DFT results

At the r2SCAN+rVV10 level, RbGdS2 [R-3m] shows an isochoric heat capacity (50 K) of 34.0 J/(mol K), an isochoric heat capacity (100 K) of 66.0 J/(mol K), an isochoric heat capacity (200 K) of 88.4 J/(mol K), an isochoric heat capacity (298 K) of 94.4 J/(mol K), an isochoric heat capacity (600 K) of 98.4 J/(mol K) and an isochoric heat capacity (1000 K) of 99.2 J/(mol K).